Calculated properties

1. CoCrO3 in R3c: DFT-r2SCAN unit cell volume (hexagonal axes) 271.5 Å³, number of formula units Z 6, volume per atom 9.050 Å³
2. Ti₃Pt in Pm3̄n: DFT-r2SCAN unit cell volume (Z = 2) 127.6 Å³
3. V₃PdSb₃ in P3₁12: r2SCAN+rVV10 unit cell volume (42 atoms) 808.5 Å³, volume per atom 19.25 Å³
4. tetragonal cerium dicarbide: DFT-PBE unit cell volume (6 atoms) 89.88 Å³